[r2SCAN+rVV10] Ag(111) on a β-gallia-structured Al₂O₃(100) substrate: metal–substrate distance = 2.89 angstrom
[r2SCAN+rVV10] Cu(111) on an AlF₃(101̄0) substrate: metal–substrate distance = 2.52 angstrom
[r2SCAN+rVV10] Ru(0001) on a NbN(110) substrate: metal–substrate distance = 2.06 angstrom
[r2SCAN+rVV10] Ni(001) on an Y₂SiO₅(1̄11) substrate: metal–substrate distance = 1.71 angstrom
[r2SCAN+rVV10] NiAl(110) on a tetragonal zirconia-structured HfO₂(101) substrate: metal–substrate distance = 1.68 angstrom
[r2SCAN+rVV10] TiAl(101) on a Pb-terminated PbTiO₃(100) substrate: metal–substrate distance = 2.45 angstrom
[r2SCAN+rVV10] Pt(111) on a CaF₂(110) substrate: metal–substrate distance = 2.72 angstrom
[r2SCAN+rVV10] Cu(111) on a La₂SiO₅(100) substrate: metal–substrate distance = 2.21 angstrom
[r2SCAN+rVV10] Ni(111) on a PtCoO₂(112̄0) substrate: metal–substrate distance = 1.87 angstrom
[r2SCAN+rVV10] CuPd(110) on an Y₂SiO₅(1̄11) substrate: metal–substrate distance = 1.96 angstrom
[r2SCAN+rVV10] Nb(110) on a B-terminated W₂B(001) substrate: metal–substrate distance = 1.41 angstrom
[r2SCAN+rVV10] Co(0001) on a Ta₂C(0001) substrate: metal–substrate distance = 2.23 angstrom